Calculated properties

Crystal, Space group, System, Theory, Result
Tm2Ni2Sn, P4/mbm, "(110) surface, ending in half a plane of Sn over Tm", r2SCAN, surface energy σ 1.5 J m⁻²
rhombohedral Ga5In2Sb7, R3m, -, PBEsol, mean atomic volume 30 A^3/atom